DFT results

Compound; Symmetry; Functional; Result
Ca2Ag3Zn; Fmmm; r²SCAN; "volume of the conventional unit cell 1103 Å³; number of atoms in the cell 48"
K3Mg2BiO6; C2/m; PBEsol; volume of the conventional unit cell (24 atoms) 326.1 Å³
alpha-GeTe; R3m; r2SCANh; volume of the conventional unit cell (hexagonal axes, Z = 3) 168.6 Å³
NbS2; P-6m2; optB86b-vdW; "volume of the conventional unit cell 62.37 Å³; number of formula units Z 1"
SrBaHf2O6; P4/mmm; MACE-MPA-0+D3(BJ) (machine-learned potential); "volume of the conventional unit cell 143.0 Å³; number of atoms in the cell 10; volume per atom 14.30 Å³"
ordered Ta0.5Nb0.5N; C2/m; MACE-MPA-0 (machine-learned potential); "volume of the conventional unit cell 181.8 Å³; number of atoms in the cell 16; volume per atom 11.36 Å³"
ordered CsSb0.25P0.75; Pmmm; r2SCAN+rVV10; "volume of the conventional unit cell 689.6 Å³; number of atoms in the cell 16"
CsSc7Ir6Pt2Al3Te2; Pmmm; r²SCAN; "volume of the conventional unit cell 422.7 Å³; number of formula units Z 1"
Ba2PaBi3; C2/m; r²SCAN; "volume of the conventional unit cell 967.7 Å³; number of formula units Z 4"
β-Mn-type W3Al2C; -; r²SCAN; "volume of the conventional unit cell 321.8 Å³; number of atoms in the cell 24"
langasite-type Ca3Ga3TaSi2O14; -; PBE+D3; "volume of the conventional unit cell 285.9 Å³; number of formula units Z 1"
SrMg2P2O8; P-3; r²SCAN; "volume of the conventional unit cell 185.5 Å³; number of formula units Z 1; volume per atom 14.27 Å³"